Simulation summary

| Crystal | Space group | Theory | Remark | Result | experiment |
|---|---|---|---|---|---|
| rhombohedral CaMgCu2As2 | R-3m, no. 166 | HSE | - | calculated minimum direct band gap 0.90 eV | - |
| Na2Ba3Po2F4 | I4/mmm | HSE | - | calculated minimum direct band gap 2.80 eV | - |
| trigonal CsSb(PO4)2 | P-3, no. 147 | HSE | - | calculated minimum direct band gap 5.48 eV; density ρ 3.82 g/cc; energy relative to competing phases -40 meV atom⁻¹ | - |
| AgBiHgS3 | Cc | HSE | - | calculated minimum direct band gap 2.17 eV | - |
| Li3BiO4 | P2/c | GGA-PBE | - | calculated minimum direct band gap 1.62 eV | - |
| tetragonal Mg2NiH4 (dimagnesium nickel tetrahydride) | I-42m, no. 121 | r²SCAN | - | calculated minimum direct band gap 2.15 eV | Mg2NiH4 (low-temperature monoclinic, C2/c): band gap = 1.68 eV (powder, resistivity and reflection) |
| monoclinic potassium hydrogen carbonate | P2_1/c, no. 14 | PBE0 | - | calculated minimum direct band gap 7.54 eV; density ρ 2.10 g/cc; energy relative to competing phases -68 meV atom⁻¹ | density = 2170 kg/m³ (298 K) |
| AgMoO2(AsO4) | Pnma | HSE | - | calculated minimum direct band gap 3.33 eV | - |
| rhombohedral RbSmO2 | R-3m, no. 166 | HSE | 4f levels left out | calculated minimum direct band gap 5.02 eV | - |
| triclinic MoO3·2H2O | P1, no. 1 | r2SCAN+U+rVV10 | - | calculated minimum direct band gap 3.54 eV | - |
| orthorhombic RbAgHfF6 | Cmcm, no. 63 | HSE | - | calculated minimum direct band gap 5.28 eV | - |
| Sr5LaFeO8 | I4mm | r2SCAN+U | - | calculated minimum direct band gap 2.71 eV | - |
| NaAuH2 | R-3m | HSE | - | calculated minimum direct band gap 2.74 eV | - |
| ZnPt(CN)2 | C2/c | r²SCAN | - | calculated minimum direct band gap 1.48 eV | - |
| monoclinic Ag2TaNbO6 | P2_1, no. 4 | HSE | - | calculated minimum direct band gap 3.35 eV; calculated E_gap with SO coupling 3.25 eV | - |
| tetragonal CsAs4F13 | I-4, no. 82 | HSE | - | calculated minimum direct band gap 7.08 eV | - |
| tetragonal Cs2AgPdCl5 | P4/mmm, no. 123 | HSE | - | calculated minimum direct band gap 2.35 eV | - |
| rhombohedral ZrSnCl6 | R-3, no. 148 | HSE | - | calculated minimum direct band gap 3.26 eV | - |
| monoclinic NbIBrCl3 | P2_1, no. 4 | HSE | - | calculated minimum direct band gap 2.43 eV | - |
| monoclinic AgTmGe2S4 | Pm, no. 6 | HSE | 4f levels left out | calculated minimum direct band gap 0.84 eV | - |
| orthorhombic SiPBr | Pmn2_1, no. 31 | HSE | - | calculated minimum direct band gap 2.79 eV | - |
| spinel Y2MgS4 | - | HSE | - | calculated minimum direct band gap 2.78 eV | - |
| orthorhombic KMoO2N | Pbcm, no. 57 | HSE | - | calculated minimum direct band gap 3.12 eV | - |
| Na3TiCl6 | P21/c | GGA-PBE | - | calculated minimum direct band gap 0.16 eV | - |
| rhombohedral AgScS2 | R-3m, no. 166 | HSE | - | calculated minimum direct band gap 2.99 eV; density ρ 4.60 g/cc | - |
| CdRh2O4 | Fd-3m | HSE | - | calculated minimum direct band gap 2.75 eV | - |
| monoclinic Ca2TiReO6 | P2_1/c, no. 14 | r²SCAN | - | calculated minimum direct band gap 0.69 eV | - |
| trigonal RaBa3Ta2O9 | P-3c1, no. 165 | HSE | - | calculated minimum direct band gap 5.05 eV | - |
| tetragonal Rb5Ni2Pd3F15 | P4/mmm, no. 123 | r2SCAN+U | - | calculated minimum direct band gap 1.98 eV | - |
| tetragonal Cs2AuH | P4/mmm, no. 123 | HSE | - | calculated minimum direct band gap 2.27 eV | - |
| Zn2B2O5 | P-1 | HSE | - | calculated minimum direct band gap 5.79 eV | - |
| AcAsO4 | I41/a | HSE | - | calculated minimum direct band gap 5.99 eV | - |